{"formula": "RhGaF6", "sg": "R-3, No. 148", "case": "(10-14) slab, 2 F termination above GaRhF2", "xc": "DFT-r2SCAN", "surface energy γ [J/m2]": 1.14}
{"formula": "Ga2CuSc", "sg": "Cmcm, No. 63", "xc": "DFT-r2SCAN", "ħω_p [eV]": 4.2, "rms Fermi velocity √⟨v_F²⟩ [×10⁶ m/s]": 0.53, "ω_log [meV]": 16, "α²F(ω)/ω-weighted RMS phonon energy [meV]": 19, "electron-phonon coupling constant λ times mean square phonon energy [meV²]": 120, "phonon energy ħω where cumulative λ(ω) reaches λ/2 [meV]": 17}